With r2SCAN, we obtain for Li3Zn4AsS8 [P-4, #81] a heat of formation of -0.91 eV/atom. With SOGGA, we obtain for W2RhAl [I4/mmm, #139] a heat of formation of -0.17 eV/atom. Calculations on ordered AlP0.5As0.5 [R-3m, #166] with LDA yield a heat of formation of -0.33 eV/atom. With r2SCAN+U, we obtain for Fe3(P2O7)2 [P1, #1] a heat of formation of -2.18 eV/atom. Calculations on LiNb3O8 [P21/c, #14] with PBE0 yield a heat of formation of -2.74 eV/atom. Calculations on Au3Sn2Sb [C2/c, #15] with HSE06 (remark: doubtful: it includes the strain energy of another functional's geometry) yield a heat of formation of -0.06 eV/atom. Calculations on FeSnSe2O6 [P-1] with r2SCAN+U+rVV10 yield a heat of formation of -1.29 eV/atom. Calculations on ScTeS [C2/m, #12] with r2SCAN yield a heat of formation of -1.53 eV/atom. Calculations on Ga5N2Sb3 [Cm, #8] with r2SCAN yield a heat of formation of 0.00 eV/atom. With r2SCAN-L, we obtain for Ge4SeTe3 [Cm] (remark: doubtful: it includes the strain energy of another functional's geometry) a heat of formation of -0.08 eV/atom. Calculations on Zr2WGe6 [C222, #21] with TM (remark: doubtful: the cell isn't fully relaxed) yield a heat of formation of -0.50 eV/atom. With PBEsol, we obtain for Mg2NiAl3 [P63/mmc] a heat of formation of -0.24 eV/atom. With r2SCAN+rVV10, we obtain for C7H10ClN3O3S [P-1] a heat of formation of -0.39 eV/atom. With r2SCAN, we obtain for CdPdTeO6 [P-31c, #163] a heat of formation of -1.00 eV/atom. With rVV10, we obtain for VWO5 [P4/n, #85] a heat of formation of -2.39 eV/atom. Calculations on RhBi4 [Fddd, #70] with r2SCAN+rVV10 yield a heat of formation of -0.06 eV/atom. Calculations on Fe7Co4Ga [P-1] with r2SCAN yield a heat of formation of -0.14 eV/atom. With r2SCAN+rVV10, we obtain for LiSb3O4Cl2 [Amm2, #38] a heat of formation of -1.55 eV/atom. With r2SCAN, we obtain for InAlP2 [Pmn21] a heat of formation of -0.55 eV/atom. Calculations on CsCuHfTe2S [Cmcm, #63] with r2SCAN+rVV10 yield a heat of formation of -1.09 eV/atom. With r2SCAN+rVV10, we obtain for Cs2IBr8 [P-1, #2] a heat of formation of -0.77 eV/atom. With r2SCAN, we obtain for Pd8Si2P [C2/m] a heat of formation of -0.58 eV/atom. Calculations on ordered Cs1.5Rb0.5O [P-4m2, #115] with PBEsol yield a heat of formation of -0.98 eV/atom. With r2SCAN+D3(BJ), we obtain for C7H5NO5 [P-1, #2] a heat of formation of -0.45 eV/atom. With r2SCAN, we obtain for K2Sb4O11 [C2/m] a heat of formation of -1.67 eV/atom. Calculations on HfTe2 [P63mc, #186] with LDA (remark: doubtful: it includes the strain energy of another functional's geometry) yield a heat of formation of -0.78 eV/atom. With vdW-DF-cx, we obtain for LuGe3O6H3 [R3m, #160] (remark: doubtful: it includes the strain energy of another functional's geometry) a heat of formation of -1.43 eV/atom. With r2SCAN, we obtain for Mg3Ag2Zn2P4 [P-3m1, #164] a heat of formation of -0.29 eV/atom. Calculations on Mg4Pd7Au [P-1, #2] with r2SCAN yield a heat of formation of -0.52 eV/atom. Calculations on InTi3N2 [P63/mmc, #194] with r2SCAN yield a heat of formation of -1.45 eV/atom. Calculations on LaAcBe2O5 [Cc, #9] with r2SCAN yield a heat of formation of -3.34 eV/atom. With r2SCAN, we obtain for BaRh2Zn [R3m, #160] a heat of formation of -0.32 eV/atom.